{"formula": "Cd7HgSe8", "sg": "Cm", "xc": "Stillinger-Weber (force field)", "volume of the unit cell [Å³]": 887.6, "number of atoms in the cell": 32}
{"formula": "ZrAu2Zn", "sg": "P4/mmm", "xc": "r2SCAN meta-GGA", "volume of the unit cell (4 atoms) [Å³]": 70.23}
{"formula": "FeRh2S4", "sg": "Fd-3m", "xc": "MACE-MPA-0 (machine-learned potential)", "volume of the unit cell [Å³]": 903.9, "number of formula units Z": 8, "volume per atom [Å³]": 16.14}
{"formula": "BeB2C2", "sg": "P-4m2", "xc": "GGA-PBE", "volume of the unit cell (Z = 1) [Å³]": 31.50}
{"formula": "Li2PbO3 (lithium metaplumbate)", "sg": "C2/c", "xc": "r2SCAN meta-GGA", "volume of the unit cell (Z = 4) [Å³]": 256.3}
{"formula": "Hf2In", "sg": "P63/mmc", "xc": "r2SCAN meta-GGA", "volume of the unit cell (Z = 2) [Å³]": 129.4, "volume per atom [Å³]": 21.57}
{"formula": "Zn2GeO4 (zinc germanate)", "sg": "Cmmm", "xc": "OFR2", "volume of the unit cell (14 atoms) [Å³]": 146.1}
{"formula": "GaSe", "sg": "P-6m2", "xc": "r2SCAN+rVV10", "volume of the unit cell [Å³]": 196.2, "number of formula units Z": 4}
{"formula": "W3Pt2Ni", "sg": "P4/mmm", "xc": "GGA-PBEsol", "volume of the unit cell [Å³]": 86.17, "number of formula units Z": 1, "volume per atom [Å³]": 14.36}
{"formula": "LaInS2", "sg": "R-3m", "xc": "HSE03", "volume of the unit cell (hexagonal axes) [Å³]": 348.8, "number of atoms in the cell": 12, "volume per atom [Å³]": 29.06}
{"formula": "carbon dioxide-III", "sg": "Cmce", "xc": "PET-OMat-S+D3(BJ) (machine-learned potential)", "volume of the unit cell [Å³]": 182.8, "number of atoms in the cell": 12, "volume per atom [Å³]": 15.24}
{"formula": "KVO3 (potassium metavanadate)", "sg": "Pbcm", "xc": "HSE06 hybrid DFT", "volume of the unit cell (20 atoms) [Å³]": 325.8}
{"formula": "Al5B2As7", "sg": "R3m", "xc": "r2SCAN meta-GGA", "volume of the unit cell (hexagonal axes) [Å³]": 854.6, "number of atoms in the cell": 42}
{"formula": "Ho4Ir7Ge6", "sg": "Im-3m", "xc": "r2SCAN meta-GGA", "volume of the unit cell (Z = 2) [Å³]": 578.0, "volume per atom [Å³]": 17.00}
{"formula": "Pt3LiPd", "sg": "Cm", "xc": "PET-OMat-S (machine-learned potential)", "volume of the unit cell (10 atoms) [Å³]": 149.2}
{"formula": "Co5CuGa4", "sg": "P4/mmm", "xc": "r2SCAN meta-GGA", "volume of the unit cell [Å³]": 117.3, "number of atoms in the cell": 10}